DFT results

When Tl2Zr2O7 in Fd-3m, No. 227 is calculated with r²SCAN, the cell volume is 1177 Å³, the number of formula units Z is 8 and the volume per atom is 13.37 Å³.
When CsMg2GaSe4 in I-42m, No. 121 is calculated with HSE06, the unit cell volume (16 atoms) is 462.9 Å³ and the volume per atom is 28.93 Å³.
When hexagonal indium nitride is calculated with r2SCAN+rVV10, the volume of the unit cell is 61.84 Å³, the number of atoms in the cell is 4 and the volume per atom is 15.46 Å³.
We ran PET-OMAD-S (machine-learned potential) on RbSn2PCl6 in P4/mmm, No. 123 and found that its volume of the conventional unit cell is 299.7 Å³ and its number of atoms in the cell is 10.
We ran r2SCAN+rVV10 on AgInTe2 (silver indium telluride) in I-42d, No. 122 and found that its unit-cell volume (16 atoms) is 536.3 Å³.
We ran r2SCAN+D3(BJ) on Al2SeS in P2/m, No. 10 and found that its cell volume V is 187.5 Å³ and its number of formula units Z is 2.
When Bi2Te3 (bismuth telluride) in R-3m, No. 166 is calculated with MS-B86bl, the cell volume (hexagonal axes, 15 atoms) is 491.4 Å³ and the volume per atom is 32.76 Å³.
When TiGe in P4/mmm, No. 123 is calculated with HSE06, the volume of the unit cell is 31.07 Å³ and the number of formula units Z is 1.